crystal; space group; method; result
La2C; P4/mmm; LDA; cell volume (3 atoms) 75.05 Å³
Hf3Ir2PdAl3; P-62m, No. 189; PBE; "cell volume V (Z = 1) 155.2 Å³; volume per atom 17.25 Å³"
SrCuBiSe3; P2_1/m, No. 11; r²SCAN; conventional cell volume (Z = 2) 319.0 Å³
Sc2ZrRu; Immm, No. 71; r²SCAN; "cell volume (Z = 2) 160.3 Å³; volume per atom 20.04 Å³"
ZrMn; P4/mmm, No. 123; r²SCAN; "unit cell volume 37.70 Å³; number of formula units Z 1"
LaPdO3; Pnma, No. 62; r²SCANh; "unit cell volume (20 atoms) 258.6 Å³; volume per atom 12.93 Å³"
LiAgAsCl6; C2, No. 5; PBEsol; "cell volume V (Z = 2) 448.5 Å³; volume per atom 24.92 Å³"
CsRbTeSe; P3m1; HSE06; "unit cell volume 188.2 Å³; number of atoms in the cell 4"
Au2CuIn; P3m1, No. 156; SevenNet-l3i5 (machine-learned potential); "unit cell volume 72.22 Å³; number of formula units Z 1"
InPO4 (indium(III) phosphate); F-43m, No. 216; MS-PBEl; cell volume V (24 atoms) 546.3 Å³
silicon-V; -; r²SCAN; "volume of the conventional unit cell 14.97 Å³; number of atoms in the cell 1"
YScO3 (yttrium scandate); Pm-3m, No. 221; PBE+U; unit cell volume (5 atoms) 64.52 Å³